Simulation summary

## Ba₂SiGeTe₆ (space group No. 1)
PET-OMAD-S (machine-learned potential) results
bulk modulus: 16 GPa

## rock salt titanium carbide (space group No. 225)
DFT (r2SCAN) results
bulk modulus: 264 GPa
experiment: bulk modulus 241 GPa (single crystal, 298 K)

## TaWCrMn (space group No. 216)
DFT (r2SCAN) results
bulk modulus: 276 GPa

## CdHg3Sb4As4 (space group R3m)
PET-OMat-S (machine-learned potential) results
remark: doubtful: it relaxed to a cell whose proportions differ from the given one's by over 8%
bulk modulus: 17 GPa

## KAsS₂ (space group No. 164)
PET-OMAD-S+D3(BJ) (machine-learned potential) results
bulk modulus: 52 GPa

## In₃Al₂P₂Sb₃ (space group No. 160)
PET-MAD-S 1.6 (machine-learned potential) results
bulk modulus: 54 GPa

## Ta2W2Ru (space group C2/m)
PET-MAD-S 1.6 (machine-learned potential) results
bulk modulus: 214 GPa

## MoCo₅ (space group No. 189)
EAM (force field) results
bulk modulus: 170 GPa

## V2C (space group Pbcn)
DFT (r2SCAN) results
bulk modulus: 260 GPa

## WPt₃Zn₂ (space group No. 123)
hybrid DFT (HSE06) results
bulk modulus: 207 GPa

## Ca₂Pt₄SnSi₃ (space group No. 115)
DFT (r2SCAN) results
bulk modulus: 130 GPa

## ZrPtCu₄ (space group No. 216)
DFT (r2SCAN) results
bulk modulus: 184 GPa